Simulation summary

Compound, Symmetry, Functional, Remark, Result
cubic Al1 Cu1 Ni1 Ti1, "F-43m, No. 216", r2SCAN, -, volume of the unit cell 206.3 Å³; number of atoms in the cell 16
cubic Nb1 Ni3, "Pm-3n, No. 223", PBEsol, -, volume of the unit cell 97.09 Å³; number of atoms in the cell 8
Sb2Te3, C2/m, LDA, -, volume of the unit cell (10 atoms) 315.1 Å³
tetragonal Ba1 N2 V1, "P4/nmm, No. 129", HSE06, -, volume of the unit cell 120.5 Å³; number of atoms in the cell 8
orthorhombic C1 Si1, "Cmmm, No. 65", PET-OMat-S+D3(BJ) (machine-learned potential), -, volume of the unit cell (Z = 4) 115.6 Å³
tetragonal As4 Nb5 Ni4, "I4/m, No. 87", PBE, -, volume of the unit cell 383.0 Å³; number of formula units Z 2; volume per atom 14.73 Å³
triclinic Ag1 In1 Mg1 Te3, "P1, No. 1", r2SCAN, -, volume of the unit cell (6 atoms) 203.9 Å³
Nb8Cr, I4/mmm, GFN1-xTB (tight binding), -, volume of the unit cell 323.7 Å³; number of atoms in the cell 18
orthorhombic O5 Sn2 Zn1, "Cmcm, No. 63", PBEsol, -, volume of the unit cell (Z = 4) 421.8 Å³
tetragonal Li2 Pt1 Zn1, "P4/mmm, No. 123", PBEsol, doubtful, volume of the unit cell (4 atoms) 53.43 Å³; volume per atom 13.36 Å³
ε-TeI4, -, RPBE, it relaxed far from the starting structure, volume of the unit cell (80 atoms) 5618 Å³
rhombohedral Ge2 N4 Sn1, "R3m, No. 160", SevenNet-0 (machine-learned potential), -, volume of the unit cell (hexagonal axes) 481.1 Å³; number of atoms in the cell 42